Formula  Symmetry  Method  Unit-cell volume [Å³]  Number of formula units Z  Volume per atom [Å³]
Ag1 Sb1 Tl2  Amm2, no. 38  SevenNet-l3i5 (machine-learned potential)  239.5  2  29.94